Simulation summary

We ran r²SCAN on Al₃GaN₄ in P3m1, #156 and found that its volume of the conventional unit cell is 85.20 Å³ and its number of formula units Z is 1.
We ran MS1 on MgZnGeO4 in Cmc21 and found that its unit cell volume (Z = 4) is 270.7 Å³ and its volume per atom is 9.668 Å³.
We ran r²SCAN on 2H-GaSb and found that its unit cell volume is 115.3 Å³ and its number of formula units Z is 2.
When Nb5Cu in P4/mmm is calculated with r²SCAN, the unit-cell volume (6 atoms) is 101.8 Å³.
When NbVC in P2₁/m, #11 is calculated with PET-OMat-S (machine-learned potential), the cell volume is 76.23 Å³ and the number of atoms in the cell is 6.
When karrooite (MgTi₂O₅) is calculated with SG4, the unit cell volume is 361.8 Å³ and the number of formula units Z is 4.
We ran r²SCAN on CaY3Co8P8 in P4/mmm and found that its volume of the conventional unit cell (20 atoms) is 275.8 Å³.
We ran r2SCAN+rVV10 on KNaNi₂Rh₂AlSi₃ in P4mm, #99 and found that its volume of the conventional unit cell (Z = 1) is 172.7 Å³.
We ran r2SCAN+rVV10 on NaTh₂Se₆ in Pmm2, #25 and found that its cell volume (9 atoms) is 249.3 Å³ and its volume per atom is 27.70 Å³.
When ZrTiTe₃ in P2₁/m, #11 is calculated with PET-MAD-S 1.6 (machine-learned potential), the unit cell volume (Z = 2) is 272.3 Å³.
We ran MACE-MPA-0 (machine-learned potential) on Mg2SnO4 in Pbam and found that its cell volume is 161.6 Å³, its number of atoms in the cell is 14 and its volume per atom is 11.54 Å³.
When ZrTaSn₂S₈ in C2/m, #12 is calculated with HSE12s+SOC, the cell volume (24 atoms) is 564.1 Å³.